First-principles data

Q: What does r²SCAN give for Nb2CdMgS7 (C2, no. 5) (remark: doubtful: the cell and its end members may not have kept one structure)?
A: The energy of mixing ΔE_mix (reference states: Mg2Nb2S7 and Cd2Nb2S7, both in space group C2/m) is 3.590 meV per atom.